Q: What does r2SCAN give for Cs2EuV4O12 (P4/mmm)?
A: The NN V–O separation is 1.65 Å, the NN Eu–O separation is 2.53 Å and the NN Cs–O separation is 3.18 Å.

Task: estimate the r²SCAN+rVV10 with HSE06 band edges result for ZrSeS on HfSe2 (remark: this method failed a lab check: barrier for holes).
Answer: barrier height for holes going from HfSe2 to ZrSeS 0.357 eV

Q: What does r2SCAN give for IrPt2Zn3 (Cmmm)?
A: The interband contribution to ε_2 at 3 eV is 12 and the interband contribution to ε_2 at 5 eV is 6.0.

Task: estimate the r²SCAN+U result for CaMn2SnO6 (R3) (temperature: 300 K).
Answer: grain-interior phonon thermal conductivity parallel to a at 100 nm grain size 5.0 W/m-K, lattice thermal conductivity along the b axis within a single 100 nm grain 5.0 W/m-K and grain-interior phonon thermal conductivity parallel to c at 100 nm grain size 3.8 W/m-K

Task: estimate the r2SCAN result for Sc2NiAu3 (P4mm).
Answer: maximum ρλ over the transport axes 14.3 ×10⁻¹⁶ Ω m²

Task: estimate the r2SCAN result for V2NiGa (P4/mmm).
Answer: ħω_p (intraband, unscreened) 4.33 eV, minimum unscreened ħω_p over polarizations 4.05 eV, lowest plasmon energy 17.19 eV, solar energy absorption of an opaque layer 42 %, visible light transmittance of a 10 nm film 20 % and spectral extent of optical hyperbolicity 0.00 eV

Q: What does r²SCAN+rVV10 give for a Ni(111) contact to ML PtSe2?
A: The W_ad (unrelaxed) is 1.661 J m-2, the equilibrium interlayer distance d_eq is 2.126 Å, the WF of the contact is 4.975 eV and the ΔE_vac on adding the sheet is 0.060 eV.

Task: estimate the r2SCAN result for TaPd3Au2 (Cmmm).
Answer: interband contribution to ε_2 at 3 eV 25 and interband contribution to ε_2 at 5 eV 6.2

Q: What does r²SCAN with spin–orbit coupling give for p-type transport in K2ZrO3 (Pnma)?
A: The Seebeck coefficient (1e+18 cm⁻³ doping, 300 K) is 671 μV K⁻¹, the Seebeck coefficient (1e+19 cm⁻³ doping, 300 K) is 473 μV K⁻¹, the Seebeck coefficient (1e+20 cm⁻³ doping, 300 K) is 277 μV K⁻¹ and the Seebeck coefficient (1e+21 cm⁻³ doping, 300 K) is 101 μV K⁻¹.

Q: What does B3LYP give for KB6 (Pm-3m)?
A: The formation energy is -0.08 eV atom⁻¹.

Task: estimate the r²SCAN+rVV10 result for P-3m1 BaMg2Bi2(10-11) on C2/c LiTa3O8(010).
Answer: W_sep 0.907 J m-2, shortest interatomic distance across the interface 2.01 Å and interface dipole -0.711 eV

Q: What does r2SCAN give for Sr2SeO5 (I4mm)?
A: The theoretical smallest valence-to-conduction band separation at the same k-point is 2.56 eV.

Task: estimate the PBEsol result for ordered Mg0.5Cd0.5Se (P-4m2).
Answer: lowest optical phonon frequency at Γ (imaginary shown as negative) 39.40 cm^-1, direction-averaged optical dielectric constant 5.998 and directionally averaged long-wavelength refractive index 2.449

Q: What does r²SCAN+rVV10 give for C8H12HgN2S2 (C2/c)?
A: The density of states effective mass for electrons is 1.4 mₑ, the conduction band effective density of states N_c at 300 K is 4.2e+19 cm⁻³, the energy separation between the two lowest conduction bands is 0.87 eV, the hole effective mass is 1.3 mₑ, the density of states effective mass of holes is 4.1 mₑ and the effective valence band density of states (300 K) is 2.1e+20 cm⁻³.

Q: What does PBEsol give for Li2SiSe3 (Cc)?
A: The formation energy is -0.86 eV atom⁻¹.

Task: estimate the r2SCAN result for HgSc2Se4 (P-42m) (remark: without LO-TO splitting).
Answer: highest optical phonon frequency at Γ 284 cm^-1